DFT results

La$_{8}$NP$_{3}$Te$_{4}$ (R-3m)
functional: r2SCAN+rVV10
states at the Fermi level: 0.40 per eV per atom

Sr2NiPt4Sb3 (P-4m2)
functional: r²SCAN
states at the Fermi level: 0.53 per eV per atom